Calculated properties

SiSnTe3 (P-31m), two-dimensional crystal, thickness of 2 layers / HSE06 / computed band gap E_g: 0.00 eV
AgCa2Cu4Ge3 (P-4m2) / r2SCAN / average QTAIM charge of Ca: 1.42 e / average QTAIM charge of Cu: -0.24 e / average QTAIM charge of Ag: -0.31 e / average QTAIM charge of Ge: -0.52 e
CaIr2Ni4 (I4/mmm) / r2SCAN / bulk resistivity times mean free path along the axis where the product is largest: 16.8 ×10⁻¹⁶ Ω m²
Mg3V2O8 (R-3m), Li on Mg's site / r2SCAN with HSE06 band edges (remark: further charges may be stable) / ZPL of the conduction-band-to-defect transition (initial charge state 0): 3.96 eV / relaxation energy E_rel (electron capture, initial charge 0): 0.93 eV / average phonon energy for electron capture in charge state 0: 78 meV / lower bound on the Huang–Rhys factor S for electron capture in charge state 0: 11.9 / classical ΔE_b for nonradiative electron capture at charge 0: 2.48 eV / vertical emission energy for radiative electron capture by the 0 state: 3.03 eV
Bi3Se4Br (C2/m) / r2SCAN+rVV10 shifted to the HSE06 gap / computed E_onset − E_g: 0.19 eV / photon energy hν at the 10 per micron onset of direct absorption: 2.35 eV / linear absorption coefficient (direct transitions, 589 nm): 3.4 per μm / limiting efficiency of a 0.5-micrometre-thick solar cell based on the direct absorption spectrum: 24.8 %
Cl6KMnTi (C2/c) / r2SCAN+U+rVV10 / per-atom electron population of the occupied Cl(3p) states: 5.6 / Cl 3p-band center vs. VBM (occupied states): -3.14 eV
BHO9P2RbV (P21/c) / r2SCAN+U / per-atom electron population of the occupied B(2p) states: 1.1 / B 2p-band center vs. VBM (occupied states): -8.41 eV / per-atom electron population of the occupied P(3p) states: 1.1 / P 3p-band center vs. VBM (occupied states): -6.96 eV / per-atom electron population of the occupied O(2p) states: 5.0 / O 2p-band center vs. VBM (occupied states): -4.75 eV
Au2Al (Pnma), (210) surface, ending in Au4Al2 over Au2Al / r2SCAN / surface formation energy: 0.80 J/m²
TaRu3Ga2 (P4/mmm) / PBEsol / lowest optical-branch frequency at the BZ center (negative for an imaginary mode): 83.03 cm⁻¹
AlNaSTe (Cc) / r2SCAN+rVV10 / cell volume per atom: 26.9 Å^3/atom
In5Ni2Zr (I4/mmm) / HSE06 / density of states N(E) averaged over approximately E_F ± 0.2 eV: 0.275 states/eV per atom
CaCo4O8 (C2/m) / r2SCAN+U / C46: -9.7 GPa